In6Sc5 (Immm) by DFT-r2SCAN → formation enthalpy -0.47 eV/atom
Na4Cu(P3O9)2·4H2O (P-1) by DFT-r2SCAN → magnetic moment at the Cu site 0.75 μ_B
Al5As3P4Sb2 (R3m) by TPSS (remark: doubtful: it includes the strain energy of another functional's geometry) → formation enthalpy -0.24 eV/atom
ZrS2Br2, Cl substituting for Br in a sheet, 25% Cl by r2SCAN+D3(BJ) (remark: doubtful: the result may have an error that comes from the set-up or the analysis) → valence band maximum below the vacuum level 6.45 eV
ordered GaP0.75As0.25 (Cc), neutral point defect O_i, 32-site supercell, all Δμ = 0 relative to the elemental phases by DFT (LDA) (remark: doubtful: it includes the strain energy of another functional's geometry) → formation energy -1.78 eV
ordered Mg2In2.5Ga0.5 (P-1) by DFT-r2SCAN → bulk modulus K 48 GPa
Ag2Ca3In4 (C2/m) by DFT-r2SCAN → width of the hyperbolic region 0.06 eV, average interband ε₂ between 800 and 2500 nm 27
In3PaSe8Y3 (R-3m) by r2SCAN+rVV10 shifted to the HSE06 gap → theoretical onset–gap separation (E_onset − E_gap) 0.42 eV, threshold energy for direct absorption of 10 per micrometer 3.22 eV, direct absorption coefficient at 589 nm 0.86 per μm, ideal solar cell efficiency η (thickness L = 0.5 μm, direct absorption) 16.5 %